Compound & Space group & System & Functional & Remark & Result \\
\hline
4H-silicon carbide & - & Ca dopant on a C site (Ca$_{\mathrm{C}}$), 2b site (1/3, 2/3, 0.44) & HSE & - & zero-phonon transition energy for electron capture by the q = +3 defect 2.14 eV; average phonon energy ⟨ħω⟩ for electron trapping at a defect of charge +3 90 meV \\
berlinite (aluminum orthophosphate) & P3$_{1}$21 & interstitial Li atom (Li$_{\mathrm{i}}$) & r2SCAN with HSE06 band edges & further charges may be stable & zero-phonon line energy E$_{ZPL}$ for capture of a hole by the defect with charge 0 5.95 eV; relaxation energy for hole capture in charge state 0 3.56 eV; mean phonon energy of the q → q + 1 hole-capture transition with q = 0 66 meV; lower bound on the electron–phonon coupling strength (Huang–Rhys S) for hole capture at defect charge 0 53.8; classical barrier ΔE$_{b}$ for non-radiative hole capture in the 0 charge state 0.40 eV; peak photon energy emitted if hole capture by the 0 charge state is radiative 2.39 eV \\
zinc blende indium(III) phosphide & - & interstitial Al atom (Al$_{\mathrm{i}}$) & r2SCAN+rVV10 with HSE06 band edges & - & zero-phonon line energy E$_{ZPL}$ for capture of a hole by the defect with charge +2 0.71 eV; relaxation energy for hole capture in charge state +2 0.18 eV; mean phonon energy of the q → q + 1 hole-capture transition with q = +2 27 meV; lower bound on the electron–phonon coupling strength (Huang–Rhys S) for hole capture at defect charge +2 6.8; classical barrier ΔE$_{b}$ for non-radiative hole capture in the +2 charge state 0.38 eV; peak photon energy emitted if hole capture by the +2 charge state is radiative 0.53 eV \\
Ag1 Al1 Cd1 Te3 & Cm & Fe dopant on an Al site (Fe$_{\mathrm{Al}}$) & r2SCAN+rVV10 with HSE06 band edges & - & zero-phonon transition energy for electron capture by the q = 0 defect 0.84 eV; d$_{FC}$ (electron capture, initial charge state 0) 0.12 eV; emission peak energy for radiative electron capture in charge state 0 0.73 eV; emission linewidth at 300 K for electron capture by the 0 charge state 0.18 eV \\
As26 Ga27 N1 & P1 & missing As atom (v$_{\mathrm{As}}$), Wyck. 1a, frac. coords. 0.87 0.5 0.22 & r2SCAN with HSE06 band edges & - & zero-phonon transition energy for electron capture by the q = 0 defect 0.58 eV; d$_{FC}$ (electron capture, initial charge state 0) 0.55 eV; average phonon energy ⟨ħω⟩ for electron trapping at a defect of charge 0 16 meV; lower bound on the Huang–Rhys factor S for electron capture in charge state 0 35.3; classical CC-diagram barrier to nonradiative electron trapping by a defect of charge 0 0.00 eV \\
ordered In$_{0.25}$Al$_{0.75}$P & P-43m & interstitial Al (Al$_{\mathrm{i}}$) & HSE & further charges may be stable & zero-phonon line energy E$_{ZPL}$ for capture of a hole by the defect with charge +2 1.24 eV; relaxation energy for hole capture in charge state +2 0.12 eV; peak photon energy emitted if hole capture by the +2 charge state is radiative 1.12 eV; emission FWHM at 300 K for hole capture in charge state +2 0.19 eV \\
topaz-type Al₂GeO₄F₂ & - & samarium atom occupying an aluminum lattice site & r2SCAN with HSE06 band edges & - & zero-phonon transition energy for electron capture by the q = +1 defect 5.20 eV; d$_{FC}$ (electron capture, initial charge state +1) 1.63 eV; average phonon energy ⟨ħω⟩ for electron trapping at a defect of charge +1 67 meV; lower bound on the Huang–Rhys factor S for electron capture in charge state +1 24.4; classical CC-diagram barrier to nonradiative electron trapping by a defect of charge +1 1.96 eV; emission peak energy for radiative electron capture in charge state +1 3.57 eV \\
sapphire (aluminium oxide) & - & B dopant on an Al site (B$_{\mathrm{Al}}$) & r2SCAN with HSE06 band edges & - & zero-phonon transition energy for electron capture by the q = +1 defect 6.22 eV; d$_{FC}$ (electron capture, initial charge state +1) 1.40 eV; average phonon energy ⟨ħω⟩ for electron trapping at a defect of charge +1 79 meV; lower bound on the Huang–Rhys factor S for electron capture in charge state +1 17.7; classical CC-diagram barrier to nonradiative electron trapping by a defect of charge +1 4.15 eV; emission peak energy for radiative electron capture in charge state +1 4.82 eV \\
Rb2TbYO4 & P-3m1 & O vacancy, site 2d at 1/3 2/3 0.59 & r2SCAN with HSE06 band edges & further charges may be stable & zero-phonon transition energy for electron capture by the q = +2 defect 2.80 eV; d$_{FC}$ (electron capture, initial charge state +2) 0.78 eV; average phonon energy ⟨ħω⟩ for electron trapping at a defect of charge +2 49 meV; lower bound on the Huang–Rhys factor S for electron capture in charge state +2 16.2; classical CC-diagram barrier to nonradiative electron trapping by a defect of charge +2 1.30 eV; emission peak energy for radiative electron capture in charge state +2 2.02 eV \\
V2O5 & C2/m & Mo on V's site & r2SCAN+rVV10 with HSE06 band edges & further charges may be stable & zero-phonon line energy E$_{ZPL}$ for capture of a hole by the defect with charge 0 2.53 eV; relaxation energy for hole capture in charge state 0 0.44 eV; mean phonon energy of the q → q + 1 hole-capture transition with q = 0 89 meV; lower bound on the electron–phonon coupling strength (Huang–Rhys S) for hole capture at defect charge 0 4.9; classical barrier ΔE$_{b}$ for non-radiative hole capture in the 0 charge state 2.52 eV; peak photon energy emitted if hole capture by the 0 charge state is radiative 2.09 eV \\
Lu2Si2O7 & C2/m & Mg on Lu's site & r2SCAN with HSE06 band edges & further charges may be stable & zero-phonon transition energy for electron capture by the q = 0 defect 4.94 eV; d$_{FC}$ (electron capture, initial charge state 0) 1.40 eV; average phonon energy ⟨ħω⟩ for electron trapping at a defect of charge 0 71 meV; lower bound on the Huang–Rhys factor S for electron capture in charge state 0 19.8; classical CC-diagram barrier to nonradiative electron trapping by a defect of charge 0 2.23 eV; emission peak energy for radiative electron capture in charge state 0 3.54 eV \\
Bi6 Ca1 O20 V4 & P-1 & Co dopant on a vanadium site (Co$_{\mathrm{V}}$), crystallographic site 2i, (x, y, z) = (0.34, 0.38, 0.25) & r2SCAN with HSE06 band edges & - & zero-phonon line energy E$_{ZPL}$ for capture of a hole by the defect with charge -2 2.16 eV; relaxation energy for hole capture in charge state -2 0.76 eV; mean phonon energy of the q → q + 1 hole-capture transition with q = -2 63 meV; lower bound on the electron–phonon coupling strength (Huang–Rhys S) for hole capture at defect charge -2 12.1; classical barrier ΔE$_{b}$ for non-radiative hole capture in the -2 charge state 0.65 eV; peak photon energy emitted if hole capture by the -2 charge state is radiative 1.40 eV \\
calcium zinc oxysulfide (CaZnOS) & P6$_{3}$mc & N dopant on an O site (N$_{\mathrm{O}}$) & r2SCAN with HSE06 band edges & - & zero-phonon transition energy for electron capture by the q = 0 defect 2.19 eV; d$_{FC}$ (electron capture, initial charge state 0) 0.64 eV; average phonon energy ⟨ħω⟩ for electron trapping at a defect of charge 0 39 meV; lower bound on the Huang–Rhys factor S for electron capture in charge state 0 16.3; classical CC-diagram barrier to nonradiative electron trapping by a defect of charge 0 0.93 eV; emission peak energy for radiative electron capture in charge state 0 1.54 eV \\
O12 Tm6 U1 & R-3 & U on the Tm site (U$_{\mathrm{Tm}}$) & r2SCAN with HSE06 band edges & further charges may be stable & zero-phonon transition energy for electron capture by the q = +3 defect 2.08 eV; d$_{FC}$ (electron capture, initial charge state +3) 0.68 eV; average phonon energy ⟨ħω⟩ for electron trapping at a defect of charge +3 62 meV; lower bound on the Huang–Rhys factor S for electron capture in charge state +3 11.0; classical CC-diagram barrier to nonradiative electron trapping by a defect of charge +3 0.73 eV; emission peak energy for radiative electron capture in charge state +3 1.40 eV \\
O8 P2 Sn1 Sr1 & C2/c & Cl dopant on an O site (Cl$_{\mathrm{O}}$), Wyckoff site 8f, x = 0.05, y = 0.28, z = 0.1 & r2SCAN with HSE06 band edges & - & zero-phonon line energy E$_{ZPL}$ for capture of a hole by the defect with charge -1 4.08 eV; relaxation energy for hole capture in charge state -1 1.68 eV; mean phonon energy of the q → q + 1 hole-capture transition with q = -1 61 meV; lower bound on the electron–phonon coupling strength (Huang–Rhys S) for hole capture at defect charge -1 27.6; classical barrier ΔE$_{b}$ for non-radiative hole capture in the -1 charge state 0.85 eV; peak photon energy emitted if hole capture by the -1 charge state is radiative 2.40 eV \\
cubic zirconium oxysulfide & - & Al dopant on a Zr site (Al$_{\mathrm{Zr}}$) & r2SCAN with HSE06 band edges & further charges may be stable & zero-phonon transition energy for electron capture by the q = 0 defect 2.80 eV; d$_{FC}$ (electron capture, initial charge state 0) 0.77 eV; average phonon energy ⟨ħω⟩ for electron trapping at a defect of charge 0 40 meV; lower bound on the Huang–Rhys factor S for electron capture in charge state 0 19.4; classical CC-diagram barrier to nonradiative electron trapping by a defect of charge 0 1.35 eV; emission peak energy for radiative electron capture in charge state 0 2.03 eV \\
2H-MoS2 & P63/mmc & Cu on Mo's site & r2SCAN+rVV10 with HSE06 band edges & - & zero-phonon line energy E$_{ZPL}$ for capture of a hole by the defect with charge -2 1.04 eV; relaxation energy for hole capture in charge state -2 0.05 eV; peak photon energy emitted if hole capture by the -2 charge state is radiative 1.00 eV; emission FWHM at 300 K for hole capture in charge state -2 0.12 eV \\
brannerite-type zinc metavanadate & C2/m & Ni dopant on a Zn site (Ni$_{\mathrm{Zn}}$) & r2SCAN with HSE06 band edges & - & zero-phonon transition energy for electron capture by the q = +1 defect 2.76 eV; d$_{FC}$ (electron capture, initial charge state +1) 0.75 eV; average phonon energy ⟨ħω⟩ for electron trapping at a defect of charge +1 75 meV; emission peak energy for radiative electron capture in charge state +1 2.01 eV; emission linewidth at 300 K for electron capture by the +1 charge state 0.59 eV \\
tetragonal perovskite barium titanium oxide & - & missing O atom (v$_{\mathrm{O}}$), crystallographic site 1b, atomic coordinates (0.5, 0.5, 0.04) & DD-RSH-CAM & further charges may be stable; By its imaginary polar vibration the perfect crystal would distort at 0 K, and these numbers are for the undistorted form & zero-phonon line energy E$_{ZPL}$ for capture of a hole by the defect with charge +1 3.15 eV; relaxation energy for hole capture in charge state +1 1.04 eV; mean phonon energy of the q → q + 1 hole-capture transition with q = +1 89 meV; lower bound on the electron–phonon coupling strength (Huang–Rhys S) for hole capture at defect charge +1 11.7; classical barrier ΔE$_{b}$ for non-radiative hole capture in the +1 charge state 1.08 eV; peak photon energy emitted if hole capture by the +1 charge state is radiative 2.11 eV \\
O6 P2 Pt1 & Pmna & C dopant on an O site (C$_{\mathrm{O}}$), Wyckoff position 4g (0.25, 0.35, 0.25) & r2SCAN with HSE06 band edges & further charges may be stable & zero-phonon transition energy for electron capture by the q = 0 defect 2.40 eV; d$_{FC}$ (electron capture, initial charge state 0) 0.66 eV; average phonon energy ⟨ħω⟩ for electron trapping at a defect of charge 0 89 meV; lower bound on the Huang–Rhys factor S for electron capture in charge state 0 7.4; classical CC-diagram barrier to nonradiative electron trapping by a defect of charge 0 1.15 eV; emission peak energy for radiative electron capture in charge state 0 1.74 eV \\
AgCuAl2O4 & P-6m2 & erbium incorporated on the silver sublattice & r2SCAN with HSE06 band edges & further charges may be stable & zero-phonon transition energy for electron capture by the q = +2 defect 1.24 eV; d$_{FC}$ (electron capture, initial charge state +2) 0.28 eV; average phonon energy ⟨ħω⟩ for electron trapping at a defect of charge +2 86 meV; lower bound on the Huang–Rhys factor S for electron capture in charge state +2 3.3; classical CC-diagram barrier to nonradiative electron trapping by a defect of charge +2 0.82 eV; emission peak energy for radiative electron capture in charge state +2 0.96 eV \\
dolomite-type MgSn(BO$_{3}$)$_{2}$ & - & Li dopant on a Mg site (Li$_{\mathrm{Mg}}$) & r2SCAN with HSE06 band edges & further charges may be stable & zero-phonon transition energy for electron capture by the q = 0 defect 4.37 eV; d$_{FC}$ (electron capture, initial charge state 0) 1.21 eV; average phonon energy ⟨ħω⟩ for electron trapping at a defect of charge 0 94 meV; lower bound on the Huang–Rhys factor S for electron capture in charge state 0 12.9; classical CC-diagram barrier to nonradiative electron trapping by a defect of charge 0 2.06 eV; emission peak energy for radiative electron capture in charge state 0 3.16 eV \\
ordered In$_{0.5}$Ga$_{1.5}$O$_{3}$ & P-1 & Ga on the In site (Ga$_{\mathrm{In}}$) & r2SCAN with HSE06 band edges & - & zero-phonon transition energy for electron capture by the q = +1 defect 2.98 eV; d$_{FC}$ (electron capture, initial charge state +1) 1.11 eV; average phonon energy ⟨ħω⟩ for electron trapping at a defect of charge +1 54 meV; lower bound on the Huang–Rhys factor S for electron capture in charge state +1 20.6; classical CC-diagram barrier to nonradiative electron trapping by a defect of charge +1 0.79 eV; emission peak energy for radiative electron capture in charge state +1 1.87 eV \\
silicon-I & - & interstitial As atom (As$_{\mathrm{i}}$) & r2SCAN with HSE06 band edges & - & zero-phonon transition energy for electron capture by the q = +1 defect 0.67 eV; d$_{FC}$ (electron capture, initial charge state +1) 0.17 eV; average phonon energy ⟨ħω⟩ for electron trapping at a defect of charge +1 29 meV; lower bound on the Huang–Rhys factor S for electron capture in charge state +1 5.8; classical CC-diagram barrier to nonradiative electron trapping by a defect of charge +1 0.37 eV; emission peak energy for radiative electron capture in charge state +1 0.50 eV \\